Within PBEsol, tetragonal ZnHg4Se4Te [I-4m2] is found to have a cell volume V of 569.7 Å³, a number of formula units Z of 2 and a volume per atom of 28.48 Å³. fcc iridium was studied in PET-OMAD-S (machine-learned potential), where its unit cell volume equals 56.14 Å³ and its number of atoms in the cell equals 4. Within r2SCAN+rVV10, rhombohedral Fr4CdP2 [R-3m] is found to have a conventional cell volume (hexagonal axes, Z = 3) of 967.7 Å³. Within r2SCAN, orthorhombic Mn3FeRh2As3 [Amm2] is found to have a unit cell volume (Z = 2) of 266.6 Å³ and a volume per atom of 14.81 Å³. cubic Ti6In2O [Fm-3m] was studied in MS-B86bl, where its volume of the conventional unit cell equals 584.7 Å³, its number of atoms in the cell equals 36 and its volume per atom equals 16.24 Å³. Within r2SCAN, rhombohedral HfTi2Ni9 [R-3m] is found to have a unit cell volume (hexagonal axes) of 424.8 Å³ and a number of formula units Z of 3. Within r2SCAN+rVV10, CuGe6Te7 [R-3] is found to have a volume of the unit cell (hexagonal axes, Z = 6) of 2385 Å³. Within PBEsol, CoGaO3 [P63/mmc] is found to have a unit cell volume (10 atoms) of 95.94 Å³. Within r2SCAN, tetragonal Sr2PtH4 [I4/mmm] is found to have a conventional cell volume (Z = 2) of 205.3 Å³ and a volume per atom of 14.67 Å³. Within PBEsol, La2Ag2AlInGa4 [Pmm2] is found to have a unit cell volume (10 atoms) of 209.0 Å³. tetragonal LaLu3Ir4 [P4/mmm] was studied in r2SCAN, where its cell volume V equals 156.5 Å³ and its number of formula units Z equals 1. Within PBE, Ta2Ir7B [Cm] is found to have a unit cell volume of 570.4 Å³, a number of atoms in the cell of 40 and a volume per atom of 14.26 Å³. orthorhombic YMg14Mn [Amm2] was studied in r2SCAN, where its unit cell volume equals 733.1 Å³ and its number of formula units Z equals 2. rhombohedral CsMg(BF4)3 [R-3] was studied in r2SCAN, where its volume of the conventional unit cell (hexagonal axes, 102 atoms) equals 1648 Å³. RbSr3Cu11CoO16 [Cm] was studied in HSE06, where its volume of the conventional unit cell (Z = 2) equals 910.1 Å³. Within PET-MAD-S 1.6 (machine-learned potential), CuAu-ordered AlGaN2 [P-4m2] is found to have a conventional cell volume of 43.62 Å³ and a number of atoms in the cell of 4.